Crystal; Symmetry; Functional; Result
Li4SeO5; C2/c; HSE06 hybrid DFT; cell volume V (Z = 4) 384.8 Å³
α-TeVO4; P2_1/c; PET-OMat-S (machine-learned potential); "cell volume V (24 atoms) 318.1 Å³; volume per atom 13.25 Å³"
cerium oxide CeO2; I4_1/amd; DFT-LDA; "cell volume V 208.2 Å³; number of atoms in the cell 12"
LaSb3O8; Cm; MACE-MPA-0 (machine-learned potential); "cell volume V 331.1 Å³; number of atoms in the cell 24; volume per atom 13.80 Å³"
Ru-Sn compound RuSn; P6_3/mmc; HISS; "cell volume V (4 atoms) 77.21 Å³; volume per atom 19.30 Å³"
Ni-Mn-Ga compound Ni2MnGa; I4/mmm; DFT (PBEsol); "cell volume V 92.87 Å³; number of atoms in the cell 8"
cesium lithium indium bromide Cs2LiInBr6; I4/mmm; PET-MAD-S 1.6 (machine-learned potential); cell volume V (Z = 2) 649.1 Å³
C10H6CdN10O6; C2/c; r2SCAN+rVV10; cell volume V (Z = 4) 1467 Å³
La2GaNiB2N2; P-4m2; DFT (PBEsol); "cell volume V 106.4 Å³; number of atoms in the cell 8; volume per atom 13.30 Å³"
Os4Al4Ge3; P-4c2; r2SCAN meta-GGA; "cell volume V 646.8 Å³; number of formula units Z 4"
palladium sulfide Pd6S; R-3m; GFN1-xTB (tight binding); "cell volume V (hexagonal axes) 324.0 Å³; number of formula units Z 3"
Hf-Zr-Ag compound HfZr2Ag; Cmmm; PET-MAD-S 1.6 (machine-learned potential); cell volume V (Z = 2) 173.4 Å³